r²SCAN run on Sr3Au9Ga2 (Immm) finished: energy above the ground-state hull = 53 meV/atom, cohesive energy per atom = 3.56 eV atom⁻¹, electronic density of states at the Fermi level N(EF) = 0.34 per eV per atom, bare Sommerfeld coefficient = 11.2 mJ/(mol K²), mass density = 11.71 g cm⁻³, formation energy with SOC = -0.569 eV atom⁻¹
r²SCAN run on Sc2Zr2Ag (I4/mmm) finished: energy above the ground-state hull = 48 meV/atom, cohesive energy per atom = 4.54 eV atom⁻¹, electronic density of states at the Fermi level N(EF) = 1.36 per eV per atom, bare Sommerfeld coefficient = 16.00 mJ/(mol K²), mass density = 5.71 g cm⁻³
r²SCAN run on Mn6ZnP4 (P-6m2) finished: energy above the ground-state hull = 63 meV/atom, cohesive energy per atom = 3.58 eV atom⁻¹, electronic density of states at the Fermi level N(EF) = 0.49 per eV per atom, bare Sommerfeld coefficient = 12.5 mJ/(mol K²), mass density = 5.84 g cm⁻³
r2SCAN+rVV10 run on Ca9Bi3N2 (P-3m1) finished: energy above the ground-state hull = 33 meV/atom, cohesive energy per atom = 3.72 eV atom⁻¹, electronic density of states at the Fermi level N(EF) = 0.23 per eV per atom, bare Sommerfeld coefficient = 7.4 mJ/(mol K²), mass density = 4.71 g cm⁻³, formation energy with SOC = -1.044 eV atom⁻¹
r²SCAN run on Y4MgRh3O12 (P-1) finished: energy above the ground-state hull = 10 meV/atom, cohesive energy per atom = 6.06 eV atom⁻¹, electronic density of states at the Fermi level N(EF) = 0.35 per eV per atom, bare Sommerfeld coefficient = 16.4 mJ/(mol K²), mass density = 6.44 g cm⁻³
r²SCAN run on Ca2Pt3CuSi4 (P-4m2) finished: energy above the ground-state hull = 0.0 meV/atom, cohesive energy per atom = 5.25 eV atom⁻¹, electronic density of states at the Fermi level N(EF) = 0.39 per eV per atom, bare Sommerfeld coefficient = 9.1 mJ/(mol K²), mass density = 8.16 g cm⁻³, formation energy with SOC = -0.871 eV atom⁻¹
r2SCAN+DMFT at 600 K with a fixed double counting run on Ni2Pd3 (P4/nmm) finished: magnetic-ion character at the poorer band edge in DMFT, set to 0 if gapless or if a wide band determines the gap = 0.00 %, electronic heat capacity coefficient by DMFT = 54.5 mJ/(mol K²)
r2SCAN+rVV10 run on aluminium monoselenide (AlSe) (P63mc) finished: Cv (T = 50 K) = 13.4 J/(mol K), Cv (T = 100 K) = 25.8 J/(mol K), Cv (T = 200 K) = 39.6 J/(mol K), Cv (T = 298 K) = 44.6 J/(mol K), Cv (T = 600 K) = 48.4 J/(mol K), Cv (T = 1000 K) = 49.4 J/(mol K)